Computed values

compound	space group	functional	result
Nb7Ru	I4/mmm	DFT-r2SCAN	unit cell volume (Z = 2) 277.3 Å³
Co5Pd3Si2Ge2	Pmm2	PET-OMat-S (machine-learned potential)	unit cell volume 151.6 Å³; number of formula units Z 1; volume per atom 12.63 Å³
BiGaO3 (bismuth gallium oxide)	R3c	DFT-PBEsol	unit cell volume (hexagonal axes, 30 atoms) 361.5 Å³
TiVB2C	R-3m	DFT-r2SCAN	unit cell volume (hexagonal axes) 259.8 Å³; number of formula units Z 6; volume per atom 8.660 Å³
quicksilver	P6/mmm	DFT (LDA)	unit cell volume (3 atoms) 68.48 Å³
nickelous oxide	Fm-3m	r2SCAN+U+rVV10	unit cell volume (Z = 4) 72.48 Å³
Hf2ZrS5Se	Cm	r2SCAN+D3(BJ)-ATM	unit cell volume (18 atoms) 418.1 Å³
Zr-Sc-Fe-Cu compound Zr2ScFe2Cu	I4mm	SevenNet-0 (machine-learned potential)	unit cell volume 392.7 Å³; number of formula units Z 4
Zn3CdHg2Se4Te2	Cm	DFT-PBEsol	unit cell volume (Z = 2) 652.3 Å³; volume per atom 27.18 Å³
SiGe7	P-43m	DFT-r2SCAN	unit cell volume (8 atoms) 180.1 Å³
YSc2InN4 (yttrium scandium indium nitride)	I4/mmm	DFT-PBEsol	unit cell volume 198.4 Å³; number of formula units Z 2
ScCuOS	R-3m	DFT-HSE06	unit cell volume (hexagonal axes) 328.5 Å³; number of formula units Z 6
NbOF	P2/m	DFT-r2SCAN	unit cell volume (18 atoms) 276.8 Å³
manganese diboride	R-3m	DFT-r2SCAN	unit cell volume (hexagonal axes, 18 atoms) 143.1 Å³; volume per atom 7.950 Å³
V-Co-Rh compound V3Co2Rh3	Immm	DFT-r2SCAN	unit cell volume (16 atoms) 205.1 Å³
Pb3HgNb2O9 (lead mercury niobium oxide)	Cm	DFT-r2SCAN	unit cell volume (Z = 2) 447.3 Å³; volume per atom 14.91 Å³
CdBeSeTe	P3m1	PET-OMAD-S (machine-learned potential)	unit cell volume 99.62 Å³; number of atoms in the cell 4
tantalum disilicide	I4/mmm	DFT-r2SCAN	unit cell volume 87.16 Å³; number of atoms in the cell 6
Sr2AlIrS5 (strontium aluminum iridium sulfide)	Pca2_1	DFT-r2SCAN	unit cell volume 1549 Å³; number of formula units Z 8
Cu3Al2InSe6	C2	r2SCAN+D3(BJ)	unit cell volume 524.4 Å³; number of formula units Z 2; volume per atom 21.85 Å³
MgMnB4 (magnesium manganese boride)	P6/mmm	DFT-r2SCAN	unit cell volume 52.62 Å³; number of atoms in the cell 6; volume per atom 8.770 Å³
MgSe	P63mc	DFT-PBE	unit cell volume 322.8 Å³; number of atoms in the cell 12
W-Co-Cu compound WCoCu	Imm2	vdW-DF3-opt2	unit cell volume 74.30 Å³; number of formula units Z 2; volume per atom 12.38 Å³
YCoGe	Pnma	r2SCAN+rVV10	unit cell volume (12 atoms) 211.3 Å³
B1 lead monoselenide	-	DFT-r2SCAN	unit cell volume 235.9 Å³; number of formula units Z 4
Sr2NiAl	R3m	DFT-PBEsol	unit cell volume (hexagonal axes, 12 atoms) 374.6 Å³; volume per atom 31.22 Å³
VPtS2Se2	P3m1	PBE+D3(BJ)	unit cell volume (Z = 2) 232.4 Å³
Sr2LaNbO6 (strontium lanthanum niobium oxide)	R-3	AM05	unit cell volume (hexagonal axes, 30 atoms) 456.9 Å³
YCrB4	Cmmm	DFT-PBEsol	unit cell volume 228.3 Å³; number of atoms in the cell 24; volume per atom 9.513 Å³
Pb2TeSe	P4/mmm	DFT-PBE	unit cell volume 131.7 Å³; number of formula units Z 1
caesium hexafluoroantimonate	R-3	optB88-vdW	unit cell volume (hexagonal axes) 424.3 Å³; number of atoms in the cell 24; volume per atom 17.68 Å³
Zr3CN2	P-3m1	DFT-r2SCAN	unit cell volume (12 atoms) 149.0 Å³